Calculated properties

Formula, Symmetry, Theory, Result
InGaAs2, P3m1, PBEsol, cell volume (4 atoms) 101.6 Å³; volume per atom 25.40 Å³
Hf4InC2As, No. 187, MACE-MPA-0 (machine-learned potential), cell volume 134.6 Å³; number of atoms in the cell 8; volume per atom 16.83 Å³
TiNi27Si26, Pm-3m, r2SCAN, cell volume 596.7 Å³; number of atoms in the cell 54
Sb3AsI12Br8Cl24, No. 1, rev-vdW-DF2, cell volume 1596 Å³; number of atoms in the cell 48
SrIr2Zn2B, No. 123, r2SCAN, cell volume (6 atoms) 99.48 Å³; volume per atom 16.58 Å³
PrRhNiGe9, No. 15, PBE, cell volume (48 atoms) 946.6 Å³; volume per atom 19.72 Å³
GeC2O6, No. 5, PBE, cell volume 167.2 Å³; number of atoms in the cell 18
YLuSc8Ga2N12, No. 12, r2SCAN, cell volume 556.6 Å³; number of atoms in the cell 48
cubic perovskite LiBaF3, -, r²SCAN+rVV10, cell volume (Z = 1) 62.10 Å³; volume per atom 12.42 Å³
KVO2, Pna21, r2SCAN, cell volume 255.7 Å³; number of formula units Z 4
AgTaNbMo3, Cmm2, PET-OMat-S (machine-learned potential), cell volume 202.1 Å³; number of formula units Z 2; volume per atom 16.84 Å³
Sr2NiPd4Sn3, No. 115, r2SCAN, cell volume 220.3 Å³; number of atoms in the cell 10
ScIn3AlN5, Imm2, GAM, cell volume 296.7 Å³; number of formula units Z 2
CdHgZn3S5, No. 160, r2SCAN, cell volume (hexagonal axes) 657.8 Å³; number of formula units Z 3; volume per atom 21.93 Å³
Li3Sc5S8, No. 166, r2SCAN, cell volume (hexagonal axes) 845.8 Å³; number of formula units Z 3
VMo2N3, R32, LDA, cell volume (hexagonal axes) 167.7 Å³; number of formula units Z 3; volume per atom 9.316 Å³